DFT results

At the r²SCAN level, Ti3S in Cmcm, no. 63 shows an a-axis lattice constant of 3.342 angstrom, a b lattice parameter of 9.343 angstrom, a unit-cell parameter c of 7.687 angstrom, a mass density of 4.861 g/cc, a mean nearest-neighbour distance of 2.491 angstrom and an average bond length from S to its 9 closest atoms of 2.536 angstrom. According to r²SCAN, amorphous Sn35Zn35In30 oxide (remark: a learned potential made the glass) has a DC dielectric constant of 14.730.